DFT results

Within r²SCAN+U, CoSnF6 (R-3) is found to have a nearest neighbours (Sn–F) of 1.97 Å and a nearest neighbours (Co–F) of 2.04 Å.